| Compound | Space group | Theory | Cell volume (8 atoms) [Å³] | Volume per atom [Å³] |
|---|---|---|---|---|
| YSc2AlN4 | Pmmm | HSE | 91.30 | 11.41 |